Computed values

[SCAN] ThCr2Si2-type BaPd2As2: unit cell volume = 220.7 Å³, number of formula units Z = 2
[r2SCAN+rVV10] manganese chromium vanadium oxide (MnCr22VO72) in Pm, No. 6: unit cell volume = 1315 Å³, number of atoms in the cell = 96
[r2SCAN] LaPd in Pm-3m: volume of the conventional unit cell = 49.38 Å³, number of formula units Z = 1
[r2SCAN] Pd-Cu-Ag compound PdCu4Ag in F-43m, No. 216: cell volume = 314.8 Å³, number of atoms in the cell = 24, volume per atom = 13.11 Å³
[r2SCAN+SOC] Ti4IrAu in P4/mmm: cell volume (6 atoms) = 96.72 Å³, volume per atom = 16.12 Å³
[PBEsol] stannite Ag2ZnSnTe4: cell volume = 499.1 Å³, number of formula units Z = 2
[PET-OMat-S (machine-learned potential)] GeSi3 in P-4m2: cell volume V = 84.50 Å³, number of atoms in the cell = 4
[r2SCAN+SOC] Nb-W-Mo compound NbW2Mo3 in Amm2, No. 38: conventional cell volume = 192.8 Å³, number of atoms in the cell = 12
[r2SCAN] Y8Fe2InGa5 in I4/mmm: unit-cell volume = 730.5 Å³, number of atoms in the cell = 32
[r2SCANh] rock-salt ThC in Fm-3m: unit cell volume (Z = 4) = 154.7 Å³, volume per atom = 19.34 Å³
[r2SCAN+rVV10] mercury gallium bromide (Hg2GaBr) in P21/m, No. 11: unit cell volume (Z = 2) = 210.4 Å³
[r2SCAN] manganese indium boride (Mn6In2B) in P-3m1, No. 164: volume of the unit cell = 135.1 Å³, number of formula units Z = 1
[SevenNet-0 (machine-learned potential)] strontium hafnium tin oxide (Sr2HfSnO6) in I4/m, No. 87: unit cell volume = 276.8 Å³, number of atoms in the cell = 20
[SevenNet-l3i5 (machine-learned potential)] RbLi2AcBiSb in C2/m, No. 12: unit cell volume = 818.1 Å³, number of formula units Z = 4
[rVV10] niobium tungsten sulfide (NbWS4) in P-6m2, No. 187: unit-cell volume = 115.8 Å³, number of formula units Z = 1, volume per atom = 19.30 Å³
[PBEsol] copper indium telluride (CuIn2Te4) in I-4, No. 82: cell volume V = 430.3 Å³, number of formula units Z = 2
[SG4] Ba-Pd-In-Sn compound BaPdInSn2 in I4mm, No. 107: conventional cell volume = 263.0 Å³, number of atoms in the cell = 10
[PET-MAD-S 1.6 (machine-learned potential)] cesium dichloroiodide in R-3m, No. 166: volume of the conventional unit cell (hexagonal axes, Z = 3) = 433.5 Å³
[r2SCAN+rVV10] skippenite (Bi2TeSe2) in R-3m: unit-cell volume (hexagonal axes, 15 atoms) = 464.1 Å³, volume per atom = 30.94 Å³
[HSE06] magnesium polonide in F-43m, No. 216: volume of the conventional unit cell = 294.5 Å³, number of formula units Z = 4, volume per atom = 36.81 Å³
[r2SCAN] Sr3SbBO3 in P63/mmc, No. 194: unit-cell volume = 338.2 Å³, number of atoms in the cell = 16
[r2SCAN+D4] mercury gallium selenide (HgGa2Se3) in P21/m, No. 11: cell volume V = 363.6 Å³, number of atoms in the cell = 12
[r2SCAN] Ti-Ga-Sn compound Ti10Ga4Sn3 in Pmma, No. 51: unit cell volume = 591.9 Å³, number of formula units Z = 2, volume per atom = 17.41 Å³
[PBEsol] Sc-Pt-Cd compound ScPt2Cd in P4/mmm, No. 123: cell volume = 67.04 Å³, number of formula units Z = 1, volume per atom = 16.76 Å³